Computed values

According to r2SCAN+rVV10, a film of hexagonal Zr(0001) on tetragonal FePt(001), fit 2 has a work of separation of 5.33 J/m², a shortest distance across of 2.68 Å and a contact potential of -0.788 eV.